Within LDA, InCsBr2 (space group #166) is found to have a unit-cell volume (hexagonal axes) of 459.7 Å³ and a number of formula units Z of 3.

Within PBE, TlMgSc2 (space group #225) is found to have a conventional cell volume (16 atoms) of 364.1 Å³ and a volume per atom of 22.76 Å³.

MgSbSe2I (space group C2/m) was studied in PET-OMat-S (machine-learned potential), where its unit-cell volume equals 576.8 Å³, its number of atoms in the cell equals 20 and its volume per atom equals 28.84 Å³.

Within PBEsol, kieserite-type MgH2SeO5 (space group #15) is found to have a cell volume (Z = 4) of 387.0 Å³ and a volume per atom of 10.75 Å³.